* As1 K1 O6 Pu1 (P-1): hybrid DFT (HSE06) calculated electronic band gap 3.39 eV
* Ga1 La2 Pd6 (P-3m1): DFT (r2SCAN) calculated electronic band gap 0.00 eV
* Er1 K3 Nd2 O6 (C2/m): hybrid DFT (HSE06) (remark: 4f levels left out) calculated electronic band gap 5.24 eV
* Cr1 F6 In2 Mg1 (I4/mmm): hybrid DFT (HSE06) calculated electronic band gap 2.40 eV
* Cr1 O8 Sn2 Ti1 (Immm): optB88-vdW+U calculated electronic band gap 0.80 eV
* Be1 F6 Hg1 Rb1 (C2): hybrid DFT (HSE06) calculated electronic band gap 1.96 eV
* Bi2 Ca1 Li4 (R-3m), at the lattice parameters of Li<sub>4</sub>CaSb<sub>2</sub>: GAM calculated electronic band gap 0.00 eV
* Na3TeO3F3 (R3): hybrid DFT (HSE06) calculated electronic band gap 4.55 eV
* 2H delafossite silver aluminum oxide: hybrid DFT (HSE06) calculated electronic band gap 2.89 eV; vs measured: AgAlO2 (β, cristobalite type): band gap 2.95 eV
* Cd1 Cl4 Mn1 (R-3m): hybrid DFT (HSE06) calculated electronic band gap 4.48 eV
* Bi1 S3 Sb1 (Pnma): hybrid DFT (HSE06) calculated electronic band gap 1.71 eV
* RhAl (R-3m): hybrid DFT (HSE06) calculated electronic band gap 0.00 eV
* Ga5N2P2As (Imm2), +1% uniaxial strain along [010]: GW (G0W0 from r²SCAN) calculated electronic band gap 1.47 eV
* C2 N2 S2 Se1 (Pnma), under an applied pressure of 1.5 GPa: HSE06+D3(BJ) calculated electronic band gap 3.14 eV
* CaZnGeO4 (Cmcm): hybrid DFT (HSE06) calculated electronic band gap 4.23 eV
* half-Heusler VCoSn: hybrid DFT (HSE06) calculated electronic band gap 1.32 eV